Simulation summary

monoclinic ZrGaAuO4 (space group C2/c, monoclinic) | r2SCAN+rVV10 | unit cell volume 1063 Å³ | number of atoms in the cell 84 | volume per atom 12.66 Å³
orthorhombic CrMn3Se4 (space group Pmn2_1, orthorhombic) | DFT-r2SCAN | volume of the unit cell (16 atoms) 397.3 Å³
hexagonal CdCsCl3 (space group P6_3/mmc, hexagonal) | r2SCAN+rVV10 | volume of the unit cell 293.1 Å³ | number of atoms in the cell 10
cubic HgSr2Ge (space group Fm-3m, cubic) | DFT-PBEsol | unit cell volume 456.6 Å³ | number of formula units Z 4
Hf2Ni2Si3 (space group Cmcm) | DFT-r2SCAN | conventional cell volume (Z = 4) 401.0 Å³ | volume per atom 14.32 Å³
monoclinic Li2TeO4 (space group C2/m, monoclinic) | DFT-r2SCAN | unit cell volume (14 atoms) 154.7 Å³
monoclinic HfZnLaAs3 (space group P2_1/m, monoclinic) | DFT-HSE06 | volume of the conventional unit cell 275.4 Å³ | number of atoms in the cell 12
trigonal SnKP (space group P3m1, trigonal) | DFT-PBEsol | unit cell volume 86.74 Å³ | number of formula units Z 1
cubic Sc2O3 (space group Ia-3, cubic) | MS2 | unit cell volume 951.2 Å³ | number of atoms in the cell 80 | volume per atom 11.89 Å³
rhombohedral SbAsTe3 (space group R3m, rhombohedral) | r2SCAN+D4 | cell volume (hexagonal axes) 461.1 Å³ | number of atoms in the cell 15
monoclinic Er2Si2O7 (space group C2/m, monoclinic) | DFT-r2SCAN (remark: doubtful: the cell isn't fully relaxed) | cell volume (22 atoms) 283.8 Å³
tetragonal CdZnCuMgSe4 (space group I-4, tetragonal) | MACE-MPA-0 (machine-learned potential) | unit cell volume 412.7 Å³ | number of atoms in the cell 16
cubic Pt6ZnMg (space group Fm-3m, cubic) | DFT-PBEsol | volume of the conventional unit cell 471.7 Å³ | number of formula units Z 4
monoclinic SnMnCu2Se3S (space group Cm, monoclinic) | DFT-r2SCAN | unit cell volume (16 atoms) 364.6 Å³ | volume per atom 22.79 Å³
triclinic MoSr16Si7O32 (space group P1, triclinic) | r2SCAN0 | unit cell volume 786.8 Å³ | number of formula units Z 1
cubic CeTl2NaI6 (space group Fm-3m, cubic) | r2SCAN+U | unit-cell volume 1853 Å³ | number of atoms in the cell 40